TiVO4 [I41md] by HSE06 -> high-frequency dielectric constant 6.84, refractive index n 2.61, birefringence Δn 0.034, below-bandgap Fresnel reflectance 0.200, electronic polarizability volume 9.59 Å³ per formula unit
InSbS$_{4}$ [Imma, no. 74] by HSE06 -> high-frequency dielectric constant 6.25, refractive index n 2.50, birefringence Δn 0.263, below-bandgap Fresnel reflectance 0.184, electronic polarizability volume 21.9 Å³ per formula unit
K2InCl5·H2O [Pnma] by r²SCAN (remark: has imaginary modes) -> high-frequency dielectric constant 2.59, ε$_{0}$ − ε$_{∞}$ 4.78, refractive index n 1.61, birefringence Δn 0.041, below-bandgap Fresnel reflectance 0.054, electronic polarizability volume 20.8 Å³ per formula unit
GaC$_{4}$N$_{2}$H$_{4}$Cl$_{3}$ [C2/c, no. 15] by HSE06 -> high-frequency dielectric constant 2.84, refractive index n 1.68, birefringence Δn 0.117, below-bandgap Fresnel reflectance 0.065, electronic polarizability volume 17.7 Å³ per formula unit
calcium indium phosphide CaIn$_{2}$P$_{2}$ [R$\bar{3}$m, no. 166] by r2SCAN and r2SCAN+rVV10 -> high-frequency dielectric constant 10.1, ε$_{0}$ − ε$_{∞}$ 6.75, refractive index n 3.18, birefringence Δn 0.165, below-bandgap Fresnel reflectance 0.272, electronic polarizability volume 22.1 Å³ per formula unit
BaTaV2O8 [P1] by r2SCAN+U and HSE06 -> high-frequency dielectric constant 3.85, ε$_{0}$ − ε$_{∞}$ 21.4, refractive index n 1.96, birefringence Δn 0.102, below-bandgap Fresnel reflectance 0.106, electronic polarizability volume 22.8 Å³ per formula unit
Sm$_{3}$Sb$_{5}$O$_{12}$ [I$\bar{4}$3m, no. 217] by r²SCAN -> high-frequency dielectric constant 4.58, ε$_{0}$ − ε$_{∞}$ 14.3, refractive index n 2.14, birefringence Δn 0.000, below-bandgap Fresnel reflectance 0.132, electronic polarizability volume 42.5 Å³ per formula unit
manganese iron fluoride MnFeF$_{5}$ [C2/c, no. 15] by HSE06 -> high-frequency dielectric constant 2.57, refractive index n 1.60, birefringence Δn 0.132, below-bandgap Fresnel reflectance 0.053, electronic polarizability volume 7.54 Å³ per formula unit
ZrGaSbO$_{6}$ [P4$_{2}$nm, no. 102] by HSE06 -> high-frequency dielectric constant 4.04, refractive index n 2.01, birefringence Δn 0.111, below-bandgap Fresnel reflectance 0.113, electronic polarizability volume 12.4 Å³ per formula unit
rock-salt EuS [Fm-3m] by HSEsol -> high-frequency dielectric constant 7.13; vs expt.: electronic permittivity = 4.7 (rocksalt, single crystal, 298 K, reflectivity)
lead selenide PbSe [Cmcm, no. 63] by r2SCAN and r2SCAN+rVV10 -> high-frequency dielectric constant 15.2, refractive index n 3.90, birefringence Δn 0.912, below-bandgap Fresnel reflectance 0.350, electronic polarizability volume 11.2 Å³ per formula unit, maximum polar-mode LO frequency ω$_{LO}$ 171 cm⁻¹; vs expt.: PbSe (NaCl-type, Fm-3m): refractive index = 4.54 (at 6000 nm); PbSe (cubic, Fm-3m): electronic permittivity = 24; PbSe (phase not stated): zone-centre LO phonon = 16.5 meV (4.2 K, tunnel diode conductance)
CuFeF6 [R-3] by HSE06 -> high-frequency dielectric constant 3.51, refractive index n 1.87, birefringence Δn 0.054, below-bandgap Fresnel reflectance 0.092, electronic polarizability volume 10.4 Å³ per formula unit